{"formula": "WTeO6", "sg": "Fm-3m", "xc": "r²SCAN shifted to the HSE06 gap", "direct optical absorption onset E_onset at 10 μm⁻¹ [eV]": 4.60, "coefficient of direct absorption for 589 nm light [per μm]": 0.00, "maximum theoretical PV efficiency for a 0.5-micrometer-thick absorber (direct absorption only) [%]": 0.0}
{"formula": "RbK2BiSe3", "sg": "P213", "xc": "r²SCAN+rVV10 shifted to the HSE06 gap", "direct optical absorption onset E_onset at 10 μm⁻¹ [eV]": 3.06, "coefficient of direct absorption for 589 nm light [per μm]": 0.00, "maximum theoretical PV efficiency for a 0.5-micrometer-thick absorber (direct absorption only) [%]": 4.6}
{"formula": "CsBC3BrF9", "sg": "P213", "xc": "r²SCAN shifted to the HSE06 gap", "direct optical absorption onset E_onset at 10 μm⁻¹ [eV]": 8.97, "coefficient of direct absorption for 589 nm light [per μm]": 0.00, "maximum theoretical PV efficiency for a 0.5-micrometer-thick absorber (direct absorption only) [%]": 0.0}
{"formula": "La(BH4)3", "sg": "Fm-3c", "xc": "r²SCAN shifted to the HSE06 gap", "direct optical absorption onset E_onset at 10 μm⁻¹ [eV]": 6.15, "coefficient of direct absorption for 589 nm light [per μm]": 0.00, "maximum theoretical PV efficiency for a 0.5-micrometer-thick absorber (direct absorption only) [%]": 0.0}
{"formula": "KTaF6", "sg": "Fm-3m", "xc": "r²SCAN shifted to the HSE06 gap", "direct optical absorption onset E_onset at 10 μm⁻¹ [eV]": 9.27, "coefficient of direct absorption for 589 nm light [per μm]": 0.00, "maximum theoretical PV efficiency for a 0.5-micrometer-thick absorber (direct absorption only) [%]": 0.0}
{"formula": "cubic Sr2MgWO6", "xc": "r²SCAN shifted to the HSE06 gap", "direct optical absorption onset E_onset at 10 μm⁻¹ [eV]": 5.01, "coefficient of direct absorption for 589 nm light [per μm]": 0.00, "maximum theoretical PV efficiency for a 0.5-micrometer-thick absorber (direct absorption only) [%]": 0.0}
{"formula": "perovskite KZnF3", "sg": "Pm-3m", "xc": "r²SCAN shifted to the HSE06 gap", "direct optical absorption onset E_onset at 10 μm⁻¹ [eV]": 8.27, "coefficient of direct absorption for 589 nm light [per μm]": 0.00, "maximum theoretical PV efficiency for a 0.5-micrometer-thick absorber (direct absorption only) [%]": 0.0}
{"formula": "RbKPt2O4", "sg": "Amm2", "xc": "r²SCAN shifted to the HSE06 gap", "direct optical absorption onset E_onset at 10 μm⁻¹ [eV]": 1.41, "maximum theoretical PV efficiency for a 0.5-micrometer-thick absorber (direct absorption only) [%]": 33.1}
{"formula": "K2PrNpO6", "sg": "Fm-3m", "xc": "r²SCAN shifted to the HSE06 gap", "direct optical absorption onset E_onset at 10 μm⁻¹ [eV]": 4.14, "coefficient of direct absorption for 589 nm light [per μm]": 0.00, "maximum theoretical PV efficiency for a 0.5-micrometer-thick absorber (direct absorption only) [%]": 0.1}
{"formula": "Sr2Bi2O2Te3", "sg": "C2/m", "xc": "r²SCAN shifted to the HSE06 gap+SOC", "direct optical absorption onset E_onset at 10 μm⁻¹ [eV]": 1.40, "maximum theoretical PV efficiency for a 0.5-micrometer-thick absorber (direct absorption only) [%]": 27.3}